Simulation summary

When C16H20BrN (P21) is calculated with r2SCAN+rVV10, the mean Bader basin volume V_Bader of C is 9.1 Å^3, the mean Bader basin volume V_Bader of H is 6.7 Å^3, the mean Bader basin volume V_Bader of N is 15.9 Å^3 and the mean Bader basin volume V_Bader of Br is 37.2 Å^3.
We ran r²SCAN on Ca2GaAlO5 (Ima2) and found that its F_vib including zero-point energy at 50 K is 69 meV/atom, its F_vib including zero-point energy at 100 K is 68 meV/atom, its F_vib including zero-point energy at 200 K is 61 meV/atom, its F_vib including zero-point energy at 298 K is 46 meV/atom, its F_vib including zero-point energy at 600 K is -34 meV/atom and its F_vib including zero-point energy at 1000 K is -195 meV/atom.
When BaCaAu4 (P6/mmm) is calculated with r²SCAN, the calculated density is 10.51 g/cm3, the E_hull (compound itself excluded from the hull) is -2 meV/atom, the E_coh is 3.76 eV per atom and the N(EF) is 0.28 per eV per atom.
When ZrAu2Zn (Pmmn) is calculated with r²SCAN (remark: metallic, and in good metals electrons carry most of the heat), the B/G is 6.69, the P-wave velocity VP is 3.64 km/s, the transverse speed of sound is 1.29 km/s, the vm is 1.46 km/s, the Debye temperature is 167 K and the minimal lattice thermal conductivity (k_min) is 0.51 W m-1 K-1.
We ran r2SCAN with HSE06 band edges on the MoRh3/ZnSe(001) contact (remark: this method failed its lab check) and found that its electron barrier height is 1.60 eV and its hole barrier height is 0.69 eV.
We ran r²SCAN on Au8ZnGe2 (C2/m) and found that its gold 5d density of states at the Fermi energy per eV per gold atom is 0.084, its zinc 3d density of states at the Fermi energy per eV per zinc atom is 0.004, its germanium 4s density of states at the Fermi energy per eV per germanium atom is 0.096 and its germanium 4p density of states at the Fermi energy per eV per germanium atom is 0.42.
When a v_F center in Ag3HfF7 (Cm) (4b (0.36 0.19 0.86), allowed μi giving the lowest defect E_form) is calculated with r2SCAN with HSE06 band edges (remark: further charges may be stable), the defect formation energy ΔHD,q (q = +1, EF = EV) is -1.05 eV.
We ran r2SCAN+U on NiAu2F8 (P21/c) and found that its largest sphere-integrated spin magnetic moment is 1.74 μ_B, its splitting between spin-up and spin-down bands averaged over the top 1 eV of filled states is 0.014 eV, its mean spin splitting ⟨ΔEs⟩ of the empty bands (lowest 1 eV) is 0.013 eV and its ΔE (lowest non-altermagnetic order minus lowest altermagnetic order) is 0.1 meV per magnetic atom.
When Cu4Al (P213) is calculated with r2SCAN+rVV10, the W_adh with MgO(001) (DFT, r²SCAN+rVV10) is 0.89 J/m2, the interface energy γ_int on MgO(001) from r²SCAN+rVV10 is 2.32 J/m2 and the ratio of work of adhesion to work of cohesion for the interface with MgO(001) (DFT, r2SCAN+rVV10) is 0.23.
When melt-quenched amorphous Al0.75Si0.25O0.65N0.65 is calculated with r2SCAN+rVV10 (remark: a learned potential made the glass), the mass density (ρ) is 3.11 g/cm3.
We ran DD-RSH-CAM with spin-orbit coupling on AlGeO3 (P-31m) and found that its offset of the lowest direct gap above the band gap calculated with DD-RSH-CAM is 0.00 eV.
When Pd2MnIn (Fm-3m) is calculated with r²SCAN, the minimum Pd–In interatomic distance is 2.76 Å and the minimum Pd–Mn interatomic distance is 2.76 Å.